{"compound": "Yb-Ru-Ga compound Yb₂Ru₃Ga₁₀", "space_group": "P4/mbm", "method": "r²SCAN", "Yb 5d electron count per atom (filled states)": 2.3, "mean energy of the filled ytterbium 5d states measured from the Fermi level [eV]": -3.30, "Yb 4f electron count per atom (filled states)": 13.6, "mean energy of the filled ytterbium 4f states measured from the Fermi level [eV]": -0.65, "Ru 4d electron count per atom (filled states)": 7.4, "mean energy of the filled ruthenium 4d states measured from the Fermi level [eV]": -2.13}